DFT results

DFT (LDA) predicts that In2B4As3Bi3 (space group P3m1) (on the lattice of In2B4As3Sb3) has a calculated band gap of 0.0 eV.
hybrid DFT (HSE06) predicts that K4(O2)Br3 (space group C2/c) has a calculated band gap of 2.8 eV.
r²SCAN+rVV10 gives Y2BiO5 (space group P21/c) a calculated band gap of 1.7 eV.
hybrid DFT (HSE06) gives TlYSiS4 (space group P21/m) a calculated band gap of 3.4 eV.
hybrid DFT (HSE06) gives Ge6AsN7 (space group P31c) a calculated band gap of 2.8 eV.
hybrid DFT (HSE06) predicts that rhombohedral double perovskite Ba2LaIrO6 has a calculated band gap of 1.0 eV.
hybrid DFT (HSE06) gives CsRbSc6In6(NO2)2F40 (space group Pm) a calculated band gap of 5.0 eV.
hybrid DFT (HSE06) gives Ti3ON3 (space group I-43m) a calculated band gap of 0.0 eV.